Simulation summary

Q: What does r2SCAN+rVV10 give for SrPd2Bi2 in C2/m?
A: The colour CIELAB (L*) is 76, the colour CIELAB (a*) is -4, the colour CIELAB (b*) is 10 and the colour CIELAB (C*) is 11.

Task: estimate the DFT (r2SCAN) result for TaVCo2 in P4/mmm.
Answer: colour CIELAB (L*) 77, colour CIELAB (a*) 0.00, colour CIELAB (b*) -3 and colour CIELAB (C*) 3

Task: estimate the DFT (r2SCAN) result for La2CuZnAl6 in P4mm.
Answer: colour CIELAB (L*) 81, colour CIELAB (a*) 0.00, colour CIELAB (b*) 2 and colour CIELAB (C*) 2

Q: What does DFT (r2SCAN) give for ScNi in Pnma?
A: The colour CIELAB (L*) is 79, the colour CIELAB (a*) is 2, the colour CIELAB (b*) is 6 and the colour CIELAB (C*) is 6.

Task: estimate the DFT (r2SCAN) result for La2AuZn3 in Pmm2.
Answer: colour CIELAB (L*) 83, colour CIELAB (a*) -4, colour CIELAB (b*) 10 and colour CIELAB (C*) 10

Q: What does DFT (r2SCAN) give for Ni4Pd5Cu in P4/mmm?
A: The colour CIELAB (L*) is 86, the colour CIELAB (a*) is 1, the colour CIELAB (b*) is 5 and the colour CIELAB (C*) is 5.

Task: estimate the DFT (r2SCAN) result for MgAgAl in Imma.
Answer: colour CIELAB (L*) 88, colour CIELAB (a*) 1, colour CIELAB (b*) -1 and colour CIELAB (C*) 1

Task: estimate the DFT (r2SCAN) result for LaGa3 in P63/mmc.
Answer: colour CIELAB (L*) 84, colour CIELAB (a*) 3, colour CIELAB (b*) 4 and colour CIELAB (C*) 5

Q: What does DFT (r2SCAN) give for ScW2Tc3 in P4/mmm?
A: The colour CIELAB (L*) is 83, the colour CIELAB (a*) is 2, the colour CIELAB (b*) is 0.00 and the colour CIELAB (C*) is 2.

Q: What does DFT (r2SCAN) give for Ag4AuF in P4/mmm?
A: The colour CIELAB (L*) is 87, the colour CIELAB (a*) is 3, the colour CIELAB (b*) is 26 and the colour CIELAB (C*) is 26.

Q: What does DFT (r2SCAN) give for ordered Sr0.5Ca0.5Mg2 in F-43m?
A: The colour CIELAB (L*) is 91, the colour CIELAB (a*) is -2, the colour CIELAB (b*) is 21 and the colour CIELAB (C*) is 21.

Q: What does r2SCAN+rVV10 give for Rb8PaO6 in R-3?
A: The colour CIELAB (L*) is 39, the colour CIELAB (a*) is -10, the colour CIELAB (b*) is -4 and the colour CIELAB (C*) is 11.

Q: What does DFT (r2SCAN) give for CaMg3Ga4 in P4/mmm?
A: The colour CIELAB (L*) is 92, the colour CIELAB (a*) is 1, the colour CIELAB (b*) is 13 and the colour CIELAB (C*) is 13.

Task: estimate the DFT (r2SCAN) result for Cu3Au8In2 in Cmmm.
Answer: colour CIELAB (L*) 86, colour CIELAB (a*) 6, colour CIELAB (b*) 10 and colour CIELAB (C*) 12

Q: What does DFT (r2SCAN) give for La4CoPt in C2/c?
A: The colour CIELAB (L*) is 75, the colour CIELAB (a*) is -1, the colour CIELAB (b*) is 0.00 and the colour CIELAB (C*) is 1.

Task: estimate the DFT (r2SCAN) result for CaGa2Ge in Pnma.
Answer: colour CIELAB (L*) 83, colour CIELAB (a*) -1, colour CIELAB (b*) 4 and colour CIELAB (C*) 4

Task: estimate the DFT (r2SCAN) result for Sc3Rh2In3 in P-62m.
Answer: colour CIELAB (L*) 77, colour CIELAB (a*) 1, colour CIELAB (b*) 4 and colour CIELAB (C*) 4

Task: estimate the DFT (r2SCAN) result for MgZrInAl in Pmmm.
Answer: colour CIELAB (L*) 78, colour CIELAB (a*) 0.00, colour CIELAB (b*) 2 and colour CIELAB (C*) 2

Q: What does r2SCAN+rVV10 give for Y6Sn2SbTe3 in C2/m?
A: The colour CIELAB (L*) is 67, the colour CIELAB (a*) is 0.00, the colour CIELAB (b*) is 3 and the colour CIELAB (C*) is 3.

Task: estimate the DFT (r2SCAN) result for CaPdAg2 in Cmcm.
Answer: colour CIELAB (L*) 78, colour CIELAB (a*) 3, colour CIELAB (b*) 10 and colour CIELAB (C*) 10

Task: estimate the DFT (r2SCAN) result for Ca5Au4Zn in P4/mmm.
Answer: colour CIELAB (L*) 73, colour CIELAB (a*) 21, colour CIELAB (b*) 4 and colour CIELAB (C*) 21

Q: What does DFT (r2SCAN) give for DyHg3 in P63/mmc?
A: The colour CIELAB (L*) is 85 and the colour CIELAB (b*) is 5.

Q: What does DFT (r2SCAN) give for LaAg8Sn3 in P3m1?
A: The colour CIELAB (L*) is 87, the colour CIELAB (a*) is 2, the colour CIELAB (b*) is 2 and the colour CIELAB (C*) is 3.

Task: estimate the DFT (r2SCAN) result for Ba2AgIn4Ga3 in P-4m2.
Answer: colour CIELAB (L*) 81, colour CIELAB (a*) 2, colour CIELAB (b*) -1 and colour CIELAB (C*) 2

Task: estimate the DFT (r2SCAN) result for Ba2Ag3Ge in Pmm2.
Answer: colour CIELAB (L*) 77, colour CIELAB (a*) -5, colour CIELAB (b*) 5 and colour CIELAB (C*) 7

Q: What does DFT (r2SCAN) give for Ho2Mo3Si4 in P21/c?
A: The colour CIELAB (L*) is 75, the colour CIELAB (a*) is 0.00, the colour CIELAB (b*) is 1 and the colour CIELAB (C*) is 1.

Q: What does DFT (r2SCAN) give for CuAu2Zn6 in Immm?
A: The colour CIELAB (L*) is 92, the colour CIELAB (a*) is -1, the colour CIELAB (b*) is 13 and the colour CIELAB (C*) is 13.

Q: What does DFT (r2SCAN) give for Sc2NiCu in P4/mmm?
A: The colour CIELAB (L*) is 68, the colour CIELAB (a*) is -1, the colour CIELAB (b*) is 1 and the colour CIELAB (C*) is 1.

Q: What does r2SCAN+rVV10 give for K4Ag3Br10 in I4/mmm?
A: The colour CIELAB (L*) is 37, the colour CIELAB (a*) is 7, the colour CIELAB (b*) is 35 and the colour CIELAB (C*) is 36.

Task: estimate the DFT (r2SCAN) result for Mg2TiPd3 in P4/mmm.
Answer: colour CIELAB (L*) 80, colour CIELAB (a*) -3, colour CIELAB (b*) 10 and colour CIELAB (C*) 10

Q: What does DFT (r2SCAN) give for Sr2PdIn2 in C2/m?
A: The colour CIELAB (L*) is 82, the colour CIELAB (a*) is 0.00, the colour CIELAB (b*) is 8 and the colour CIELAB (C*) is 8.

Task: estimate the DFT (r2SCAN) result for Mg4NiPd3 in R-3m.
Answer: colour CIELAB (L*) 85, colour CIELAB (a*) -1, colour CIELAB (b*) 12 and colour CIELAB (C*) 12